{"formula": "C2H4CuN8O2", "sg": "P-1", "xc": "r2SCAN+rVV10", "elastic modulus c24 [GPa]": -15.7, "elastic modulus c25 [GPa]": 8.8, "elastic modulus c26 [GPa]": 8.2, "elastic modulus c34 [GPa]": -17.6, "elastic modulus c35 [GPa]": 16.0, "elastic modulus c36 [GPa]": 1.1}
{"formula": "ZnRh2Ca8", "sg": "Cm", "xc": "r²SCAN", "worst-axis resistivity scaling figure of merit ρ0 × λ [×10⁻¹⁶ Ω m²]": 34.8}
{"formula": "VPt3S4Se4", "case": "sheet", "xc": "r2SCAN+rVV10", "largest on-site spin moment [μ_B]": 1.260}
{"formula": "BiGdBr6", "sg": "C2", "xc": "HSE06", "theoretical band gap Eg [eV]": 4.36}
{"formula": "InSc3S6", "sg": "R3", "case": "at 300 kelvin", "xc": "r²SCAN", "median phonon MFP for thermal transport [nm]": 48, "median group velocity of heat-carrying phonons [km/s]": 2.9, "median phonon scattering time for heat-carrying modes [ps]": 14}
{"formula": "Au4Mg4Ba3", "sg": "I-43m", "xc": "r²SCAN", "bare conduction-electron plasma energy Ep [eV]": 3.59, "lowest plasmon energy [eV]": 7.93, "plasmonic quality factor −ε1/ε2 at 633 nm": 0.79, "αs (opaque sample) [%]": 34, "daylight transmission at 10 nm thickness [%]": 39, "average interband ε₂ between 800 and 2500 nm": 34}
{"formula": "Mg2CdSeTe2", "sg": "C222", "xc": "PBEsol+D3", "theoretical band gap Eg [eV]": 0.71}
{"formula": "Zn2NiCo", "sg": "Cmmm", "xc": "r²SCAN", "electronic density of states at the Fermi level N(EF) [per eV per atom]": 0.31}
{"formula": "WV12Ta6TiS38(0001) slab", "sg": "P3", "xc": "the study of adsorption in HSE06 (starting from r2SCAN's structures)", "carbon adsorption energy calculated with the HSE06 hybrid functional [eV]": 3.72, "HSE06 adsorption energy of CH3 [eV]": -0.38, "HSE06 adsorption energy of C relative to that of CH3 [eV]": 4.10}
{"formula": "YNa2KBr6", "sg": "R3", "xc": "r2SCAN+rVV10", "electron effective mass m* [m_0]": 10.00}
{"formula": "Cu2AgPS4", "sg": "Pmn21", "xc": "r²SCAN", "P-site Vzz [×10²¹ V/m²]": -0.30, "P-site field-gradient asymmetry parameter": 0.56}
{"formula": "InNiEr", "sg": "P-62m", "xc": "r²SCAN", "superconducting critical temperature Tc at μ* = 0.10 without 4f magnetic moments [K]": 2.0, "superconducting critical temperature Tc at μ* = 0.16 without 4f magnetic moments [K]": 0.71}
{"formula": "Y5SiS5", "sg": "C2/m", "xc": "r²SCAN", "wavelength of the dip in R(λ) [nm]": 470, "reflectance at the dip [%]": 19}
{"formula": "CuEr2BaO5", "sg": "Pnma", "xc": "PBE", "ΔEf [eV/atom]": -2.71}
{"formula": "InTlGeCl6", "sg": "P312", "xc": "HSE06", "theoretical band gap Eg [eV]": 3.56}
{"formula": "AlPt4Y", "sg": "Cmmm", "xc": "r²SCAN", "free-carrier plasma frequency [eV]": 4.66, "rms Fermi velocity ⟨v_F²⟩^(1/2) [×10⁵ m/s]": 6.92, "ρλ [×10⁻¹⁶ Ω m²]": 16.7, "smallest principal plasma frequency [eV]": 3.96, "ωp,max [eV]": 5.35, "figure of merit ρλ along the optimal transport axis [×10⁻¹⁶ Ω m²]": 13.3}
{"formula": "KSi", "sg": "P-43n", "xc": "r²SCAN", "vibrational free energy at 50 K [meV per atom]": 31, "vibrational free energy at 100 K [meV per atom]": 26, "vibrational free energy at 200 K [meV per atom]": 3, "vibrational free energy at 298 K [meV per atom]": -29, "vibrational free energy at 600 K [meV per atom]": -173, "vibrational free energy at 1000 K [meV per atom]": -421}
{"formula": "antifluorite K2Te", "xc": "r²SCAN", "incompressibility [GPa]": 14}
{"formula": "K2Si4O9", "sg": "I-4", "xc": "HSE06", "theoretical band gap Eg [eV]": 5.81}
{"formula": "Ag2SrGeF8", "sg": "P2/m", "xc": "r²SCAN", "mean Ag Bader volume [Å^3]": 20.6, "mean Sr Bader volume [Å^3]": 17.6, "mean Ge Bader volume [Å^3]": 5.5, "mean F Bader volume [Å^3]": 13.7}
{"formula": "In4Ag2Ni", "sg": "R-3m", "xc": "SevenNet-0 (machine-learned potential)", "min. optical phonon freq. at Γ (imag. as negative) [1/cm]": 53.83}
{"formula": "ordered MgS0.25Se0.5Te0.25", "sg": "C2", "xc": "PET-OMat-S (machine-learned potential)", "energy per atom referenced to the I-42m atomic arrangement [meV per atom]": 5.167}
{"formula": "C13H10O4", "sg": "P-1", "xc": "r2SCAN+rVV10", "E_above_hull [meV per atom]": 221, "cohesive energy of the solid [eV/atom]": 5.28, "ρ [g cm⁻³]": 1.52}
{"formula": "C18H20CuN6O10", "sg": "P-1", "xc": "r2SCAN+rVV10", "Cu atomic magnetic moment μ(Cu) [μ_B]": 0.66}